Simulation summary

| formula | symmetry | functional | formation energy from the elements [eV per atom] |
|---|---|---|---|
| BaCa2 | I4/mmm | r²SCAN | 0.03 |